Calculations on MnO (R3m) with TM yield a net magnetic moment of 0.00 μB per formula unit.

Calculations on Ni₅Pd₄CoFe (Cm) with optPBE-vdW (remark: another spin order may be lower) yield a magnetic moment per formula unit of 9.14 μB.

Calculations on Zn₄AuRh₅ (P4/mmm) with DFT (r2SCAN) yield a net moment of 0.00 μB/formula unit.

Calculations on CuSrSbSeS₂ (Pmn2₁) with r²SCAN+rVV10 yield a magnetic moment of 0.00 μB/formula unit.

With DFT (r2SCAN), we obtain for Co₃Cu₄K₄S₈ (P1) a magnetic moment of 4.91 μB per formula unit.

Calculations on GdBaS₂ (R-3m) with SCAN+rVV10 (remark: another spin order may be lower) yield a magnetic moment of 7.2 μB per formula unit.

Calculations on W₂TaLiB₆ (P-1) with DFT (PBE) yield a net moment per formula unit of 0.00 μB.

With r²SCAN+rVV10, we obtain for IrBa₂Li (R3m) a total magnetic moment of 0.00 μB per formula unit.